Simulation summary

compound  symmetry  method  result
Ra2Cs2SbBr3  #166  r2SCAN+rVV10  unit cell volume (hexagonal axes, 24 atoms) 1110 Å³
Ir7W  #225  optB88-vdW  unit cell volume 471.5 Å³; number of formula units Z 4; volume per atom 14.73 Å³
VWN2  #25  DFT (PBEsol)  unit cell volume 37.10 Å³; number of formula units Z 1
H3PO2  #4  optB86b-vdW  unit-cell volume (Z = 2) 117.6 Å³